cubic Cd2LaCa (Fm-3m, #225), point defect Ca_{La}^{0}, cell size N_atoms = 32
functional: GGA-PBEsol
DOS within ~0.4 eV of E_F: 0.703 states/eV per atom

Y3Mg2Tl (P-3m1)
functional: GGA-PBEsol
DOS within ~0.4 eV of E_F: 0.868 states/eV per atom
Hill-averaged shear modulus G_H: 28.24 GPa
VRH-averaged elastic modulus E: 71.69 GPa
highest phonon frequency at q = 0 for the cell used in the calculation: 232.2 1/cm
ΔE_mix vs. Pm-3m YTl and Pm-3m YMg: -27.26 meV/atom
Poisson's ratio from the Hill-averaged bulk and shear moduli: 0.269

Ga4SbN3 (P-43m)
functional: rSCAN
remark: doubtful
DOS within ~0.4 eV of E_F: 0.209 states/eV per atom

monoclinic ordered Hf0.5Ti0.5N (P2/m, #10), point defect V_{Hf}^{0} (site 2 of 2), cell size N_atoms = 24
functional: GGA-PBEsol
DOS within ~0.4 eV of E_F: 0.339 states/eV per atom